Simulation summary

Calculations on stibnite Sb2S3 in Pnma with r2SCAN and r2SCAN+rVV10 yield an electronic permittivity of 11.2, an ionic permittivity of 56.7, a refractive index of 3.34, a birefringence of 0.909, a reflectance below the gap of 0.291 and an electronic polarisability of 22.8 Å³ per formula unit. In the lab, it shows an electronic permittivity of 9.5 (along c, 320 K, infrared reflectance), a refractive index of 4.49 (stibnite, at 589.3 nm, lower of two directional values) and a size of the birefringence of 0.61 (stibnite, single crystal, at 610 nm, difference of two measured principal indices). Calculations on RuOI2 in Immm with r2SCAN+rVV10 yield a mean Bader basin volume (Ru) of 14.2 Å³, a mean Bader basin volume (O) of 12.9 Å³ and a mean Bader basin volume (I) of 35.3 Å³. With r2SCAN+rVV10, we obtain for In2NpCl8 in C2/m a magnetisation of 0.11 T. With DFT-PBEsol, we obtain for Fe3CoPtNi5 in Pm a density of 10.58 g/cm³, a mean distance to the nearest neighbour of 2.445 Å, a lattice constant a of 6.124 Å, a lattice constant b of 2.529 Å, a lattice constant c of 7.545 Å and a β of the conventional cell of 106.2 °. Calculations on Sr2RuTaO6 in C2/m with DFT-r2SCAN yield a states at the Fermi level per eV per atom of its element (Sr 4d) of 0.022, a states at the Fermi level per eV per atom of its element (Ru 4d) of 1.90, a states at the Fermi level per eV per atom of its element (Ta 5d) of 0.053 and a states at the Fermi level per eV per atom of its element (O 2p) of 0.11. Calculations on MoCo2 in Cmcm with HISS+SOC yield a volume of 11.9 Å³ per atom. With DFT-r2SCAN, we obtain for Mg14ZnSb in Amm2 a states at Fermi level with spin-orbit coupling of 0.36 per eV per atom. Calculations on CaYGa3 in Cmcm with DFT-r2SCAN yield an interband ε2 (3 eV) of 11 and an interband ε2 (5 eV) of 8.5. Calculations on the (110) surface plane of Ti3Rh2Pt in Cmmm (half a plane of Rh termination above Ti and Pt) with DFT-r2SCAN yield a work function of 3.93 eV. Calculations on B migration by the interstitial mechanism in HfZrO4 (ordered ferroelectric, charge -1) with DFT-HSE06 (remark: this method missed its lab check) yield a migration barrier (along [0 0 1]) of 1.56 eV. Calculations on RbNaO in P4/nmm with DFT-r2SCAN yield a highest polar longitudinal frequency of 402 cm-1. Calculations on CaFe5As3 in P21/m with DFT-r2SCAN yield a mean Bader charge (Ca) of 1.35 e, a mean Bader charge (Fe) of 0.40 e and a mean Bader charge (As) of -1.12 e.